Calculated properties

Formula, Symmetry, Method, Result
intermetallic MoW₂Ru₃Ni₆, "C2/m, #12", PBEsol, cell volume (24 atoms) 296.1 Å³
Al₂In₃P₄As, "R3m, #160", PET-OMat-S (machine-learned potential), cell volume (hexagonal axes) 738.9 Å³; number of atoms in the cell 30
intermetallic Cu₃Al₂, "C2/m, #12", PBEsol, unit cell volume (10 atoms) 126.3 Å³
AlSeH, "P1, #1", r²SCAN+D3(BJ), unit cell volume 128.4 Å³; number of atoms in the cell 6
MgCl₂·H₂O, "Pmn2₁, #31", rev-vdW-DF2, unit cell volume 186.0 Å³; number of atoms in the cell 12
InAlGaB₅N₈, "Pm, #6", PET-OMAD-S (machine-learned potential), cell volume V (Z = 1) 131.5 Å³
TiZnIn2, P4/mmm, PBEsol, volume of the conventional unit cell (4 atoms) 72.50 Å³; volume per atom 18.13 Å³
γ-InSe, R3m, PET-OMAD-S+D3(BJ) (machine-learned potential), "volume of the unit cell (hexagonal axes, Z = 6) 327.7 Å³; volume per atom 27.31 Å³"
intermetallic TaRuCoZn, "F-43m, #216", r²SCAN+rVV10, unit cell volume 215.2 Å³; number of atoms in the cell 16
Pb₇STe₆, "R-3m, #166", PBEsol, unit cell volume (hexagonal axes) 1352 Å³; number of formula units Z 3
NaBi5O8, P-1, r²SCAN, unit cell volume 503.2 Å³; number of formula units Z 2
Al₂In₂STe₃, "P3m1, #156", MACE-MPA-0+D3(BJ) (machine-learned potential), volume of the conventional unit cell 247.0 Å³; number of atoms in the cell 8
MgZnO₂ (magnesium zinc oxide), "P4/mmm, #123", SevenNet-l3i5 (machine-learned potential), cell volume 39.78 Å³; number of formula units Z 1
BiScO3, C2/m, r²SCAN, unit cell volume 286.0 Å³; number of formula units Z 4
Rb₁₇Gd₅O₁₆ (rubidium gadolinium oxide), "Cm, #8", r²SCAN, volume of the unit cell 1872 Å³; number of formula units Z 2; volume per atom 24.63 Å³
intermetallic ScCuSn, "F-43m, #216", r²SCAN, unit cell volume 237.8 Å³; number of formula units Z 4
La₂O₆S, "C2/c, #15", MS2, unit cell volume (Z = 4) 490.0 Å³; volume per atom 13.61 Å³
Sc₃ZnAl₃Ge₂ (scandium zinc aluminum germanide), "P-62m, #189", PBEsol, unit cell volume 155.3 Å³; number of atoms in the cell 9; volume per atom 17.26 Å³
La₂Rh₅Si₂ (lanthanum rhodium silicide), "P4/mmm, #123", r²SCAN, volume of the unit cell (Z = 1) 158.6 Å³; volume per atom 17.62 Å³
ZnSiN₂, "R3m, #160", r²SCAN, cell volume (hexagonal axes) 125.4 Å³; number of formula units Z 3
intermetallic Cu₃Au₂Sn, "C2/m, #12", r²SCAN, unit cell volume 187.1 Å³; number of atoms in the cell 12; volume per atom 15.60 Å³
intermetallic Zr₃Al, "P6₃/mmc, #194", EAM (force field), cell volume V 178.7 Å³; number of atoms in the cell 8
AlInB₂SbP₃, "Pmm2, #25", PBEsol, volume of the conventional unit cell 145.2 Å³; number of atoms in the cell 8; volume per atom 18.15 Å³
MoW₃Se₆Te₂, "P-6m2, #187", optB88-vdW, unit-cell volume 273.9 Å³; number of formula units Z 1; volume per atom 22.82 Å³
CsTbCdSe3, Cmcm, revPBE, unit-cell volume (24 atoms) 835.2 Å³
CdIn₂Cl₄ (cadmium indium chloride), "Pbam, #55", r²SCAN+rVV10, conventional cell volume (Z = 2) 386.4 Å³
Zr3Se2Te4, P-3m1, r²SCAN+D3(BJ), cell volume (Z = 1) 260.7 Å³
intermetallic Nb₂Mo₄IrAl, "Pm, #6", PBEsol, unit cell volume (Z = 1) 124.6 Å³
Ca₂PF, "Pmmn, #59", PBEsol, cell volume V (8 atoms) 166.5 Å³; volume per atom 20.82 Å³
Ti2Sn, P63/mmc, r²SCAN+rVV10, unit cell volume 108.1 Å³; number of atoms in the cell 6; volume per atom 18.02 Å³
intermetallic PtBi₄, "P4/nbm, #125", PBE, conventional cell volume 288.3 Å³; number of formula units Z 2; volume per atom 28.83 Å³
RbNaMoO₄ (rubidium sodium molybdenum oxide), "P2₁, #4", r²SCAN, unit cell volume (Z = 2) 260.1 Å³